{"formula": "(10-11)-oriented HfScN2 surface", "sg": "P63/mmc", "xc": "DFT (r2SCAN)", "surface energy per unit area [J/m2]": 2.09}
{"formula": "Ti4CrBi2", "sg": "I4/mcm", "xc": "DFT (r2SCAN)", "net magnetic moment μ [μB/atom]": 0.03}